GGA-PBEsol run on rhombohedral AuLuO2 in R-3m, no. 166 (remark: doubtful: two programs disagree under PBEsol) finished: hole effective mass mh* harmonically averaged over directions = 0.459 m0
r²SCAN run on hexagonal Pd5Fe in P-62m, no. 189 finished: hyperbolic bandwidth = 0.00 eV, mean imaginary part of the interband dielectric function from 800 to 2500 nm = 55
r²SCAN run on cubic Al4Fe7Ge6 in Im-3m, no. 229 finished: calculated bandgap = 0.00 eV
r²SCAN run on trigonal Fe8MnHf3 in P3m1, no. 156 finished: shear modulus = 89 GPa, modulus of elasticity = 225 GPa
BLYP run on tetragonal Cr2La2CSi2 in I4/mmm, no. 139, at 4 GPa finished: density of states N(E) averaged over approximately EF ± 0.2 eV = 0.869 states/eV per atom
v2-sregTM run on rhombohedral ordered AlP0.6Sb0.4 in R3m, no. 160 finished: hole effective mass mh* harmonically averaged over directions = 0.275 m0
r²SCAN+U run on trigonal VSnCaF6 in P-31c, no. 163 finished: V–F nearest-neighbor distance = 2.09 Å, Ca–F nearest-neighbor distance = 2.26 Å, Sn–F nearest-neighbor distance = 2.42 Å
r²SCAN run on K3VO3Se in R3c finished: in-plane (ab) hole effective mass = 38 m0, c-axis hole effective mass = 11 m0
r²SCAN with HSE06 band edges run on tetragonal ordered Hf0.5Ti0.5O2 in I41/a, no. 88, Dy_{Hf} center finished: number of unpaired non-4f electrons (q = +1) = 0.00, number of unpaired non-4f electrons (q = 0) = 1, number of unpaired non-4f electrons (q = -1) = 0.00
r²SCAN+rVV10 run on triclinic VPt2S6 in P-1, no. 2 finished: r.m.s. amplitude of vibration of sulfur parallel to the a axis at 298 K = 0.112 Å, rms displacement of S along the b axis at 298 K = 0.090 Å, rms vibrational amplitude of sulfur in the c direction at 298 K = 0.089 Å
r²SCAN run on rhombohedral Ni9Nb2Y in R-3m, no. 166 finished: plasma frequency ωp = 2.69 eV, root-mean-square Fermi velocity = 1.93 ×10⁵ m/s, interconnect figure of merit ρλ = 14.7 ×10⁻¹⁶ Ω m², transport spin polarisation = 2 %
r²SCAN run on monoclinic SnInAu3 in P21/m, no. 11 finished: mean Bader effective charge QB of Au = -0.52 e, mean Bader effective charge QB of In = 0.79 e, mean Bader effective charge QB of Sn = 0.78 e